Computed values

With SevenNet-0 (machine-learned potential), we obtain for CuTeF6 (Fm-3m) a lowest q = 0 optical phonon frequency ν_opt (minus sign if imaginary) of -33.49 1/cm.
With r2SCAN+rVV10, we obtain for K4Ta2S11 (P-1) an effective mass of holes at 9° to the a-axis of 5.1 m_e, an effective mass of holes at 7° to the ac-plane normal of 7.0 m_e and a hole eff. mass (8° from c) of 13 m_e.
Calculations on Ba2AuGa3Al4 (P-4m2) with r²SCAN yield a worst-axis resistivity scaling figure of merit ρ0 × λ of 47.9 ×10⁻¹⁶ Ω m².
Calculations on CsScW2O8 (P-3m1) with HSE06, with r2SCAN's spin-orbit correction yield a calculated photodiode Eg of 5.73 eV.
With HSE06, we obtain for Sc6TeO12 (R-3) a calculated Eg^dir of 5.533 eV and a median energy of optical transitions of 10.38 eV.
With r²SCAN, we obtain for ScRh3Zn2 (P-3m1) a bulk-to-shear modulus ratio of 2.40, a longitudinal speed of sound of 5.40 km s⁻¹, a speed of sound (transverse waves) of 2.80 km s⁻¹, a vm of 3.13 km s⁻¹, a Debye temperature of 384 K and a κph,min of 1.0 W m-1 K-1.
Calculations on Pb4SnSTe4 (R-3m) with HSE06 yield a calculated bandgap of 0.77 eV.
With r²SCAN, we obtain for AgBiO3 (Cmmm) a Vzz(Bi) of 17.1 ×10²¹ V/m², an asymmetry parameter of the electric field gradient at Bi of 0.73, a magnitude of CQ(Bi) of 174 MHz and a max. NQR freq. (Bi) of 27.7 MHz.
Calculations on K2Mg3AcF12 (R-3m) with r²SCAN yield a Mg–F nearest-neighbor distance of 1.97 angstrom, an Ac–F nearest-neighbor distance of 2.55 angstrom and a K–F nearest-neighbor distance of 2.57 angstrom.
Calculations on ScHfAuZn (P4mm) with AM05 (remark: doubtful) yield a density of electronic states g(E) within roughly 0.2 eV on either side of the Fermi level of 0.849 states/eV per atom and a mean magnitude of the group velocity on the Fermi surface of 2.746 10⁵ m/s.
With r2SCAN shifted to the HSE06 gap, we obtain for MgUB2O7 (Pbcm) a long-wavelength index of refraction of 1.73, an optical permittivity ε_opt of 2.98, a 589 nm refractive index of 1.76, a double refraction at long wavelengths of 0.049, an optical anisotropy Δn (589 nm) of 0.040 and a V-number of 35.
Calculations on TiSe2 (R-3m) with r2SCAN+rVV10 yield a shear elastic modulus of 17 GPa and a Young's modulus (Y) of 44 GPa.